crystal, space group, case, method, remark, result
SrAt3, P21/m, -, r²SCAN+rVV10, -, 6p-projected electron count per At site in the occupied bands 5.4; occupied At 6p band centre relative to EF -2.48 eV
GdNpPO, Pmc2₁, 237Np Mössbauer spectrum, r2SCAN meta-GGA, -, "δIS (Np, rel. to NpAl₂) 15 mm/s"
Al₂At₃, I4₁/amd, -, r2SCAN meta-GGA, doubtful, ΔHf 0.0 eV/atom
Ga₂SeS₂, Imm2, at 300 K, r2SCAN meta-GGA, -, median heat-carrier MFP 47 nm; median group speed of heat-conducting phonon modes 2.2 km s⁻¹; median τ of heat-carrying phonons 22 ps
RuPtGa₂, P4/mmm, -, r2SCAN meta-GGA, -, 4d-projected electron count per Ru site in the occupied bands 7.5; occupied Ru 4d band centre relative to EF -2.46 eV; 5d-projected electron count per Pt site in the occupied bands 9.0; occupied Pt 5d band centre relative to EF -3.99 eV; 4s-projected electron count per Ga site in the occupied bands 1.0; occupied Ga 4s band centre relative to EF -8.10 eV
ordered Mg₀.₅Zn₀.₅Te, Pmn2₁, -, r²SCAN and r²SCAN+rVV10, -, refractive index na (E ∥ a) 2.515; nb 2.481; nc 2.492
YCrWO₆, Pna2₁, -, r²SCAN+U, -, Vzz at the Y nucleus 5.54 ×10²¹ V/m²; EFG asymmetry (Y) 0.89; Vzz at the Cr nucleus 1.30 ×10²¹ V/m²; EFG asymmetry (Cr) 0.85; magnitude of the Cr quadrupole coupling constant 4.73 MHz; highest zero-field quadrupole resonance frequency of the Cr nuclei 2.63 MHz
"GaSb/AlAs₁₋ₓSbₓ (x = 0.75), pseudomorphic on GaSb(001)", -, -, HSE06+SOC, -, valence band step from AlAs₀.₂₅Sb₀.₇₅ to GaSb 0.542 eV; calculated energy gap of GaSb 0.589 eV; calculated energy gap of AlAs₀.₂₅Sb₀.₇₅ 1.380 eV